Computed values

We ran Boltzmann equation in r2SCAN+U on CuGd3O6 in P-1 (temperature: 300) and found that its r2SCAN+U BTE mode-averaged phonon linewidth normalized by frequency at 300 K is 2.65 % and its relative contribution of phonon coherences to the lattice thermal conductivity at 300 K (BTE, r2SCAN+U) is 12.81 %.